Q: What does r2SCAN+rVV10 give for MnNi6As [P4/mmm]?
A: The magnetic moment per formula unit is 6.93 μB.

Q: What does r2SCAN+rVV10 give for Rh$_3$GdB$_2$ [P6/mmm]?
A: The magnetic moment per formula unit is 7.28 μB.

Task: estimate the r²SCAN result for CrInGeS$_4$ [P2/m].
Answer: magnetic moment per formula unit 0.00 μB

Q: What does r2SCAN+rVV10 give for Li2SO4·H2O [P21]?
A: The magnetic moment per formula unit is 0.00 μB.

Q: What does r²SCAN give for PrCoCuB2 [F222] (remark: another spin order may be lower)?
A: The magnetic moment per formula unit is 2.85 μB.

Task: estimate the HSE06 result for Cr$_2$InCuSe$_6$ [R3] (remark: another spin order may be lower).
Answer: magnetic moment per formula unit 4.52 μB

Task: estimate the r2SCAN+rVV10 result for PdH2S4O14 [P21/c] (remark: the magnetic order is undecided).
Answer: magnetic moment per formula unit 2.00 μB

Task: estimate the LDA (VWN) result for ErCsS$_2$ [R$\bar{3}$m] (remark: other calculations of this phase find no net moment).
Answer: magnetic moment per formula unit 3.0 μB

Q: What does PBEsol give for Tl$_4$PtRbSe$_2$ [P4/mmm]?
A: The magnetic moment per formula unit is 0.00 μB.

Task: estimate the r²SCAN result for BiMnLi [P4/nmm].
Answer: magnetic moment per formula unit 0.00 μB

Q: What does r²SCAN give for H$_3$O$_5$LiSe [Cc]?
A: The magnetic moment per formula unit is 0.00 μB.

Q: What does r²SCAN give for YPaW2N6 [Imm2]?
A: The magnetic moment per formula unit is 0.00 μB.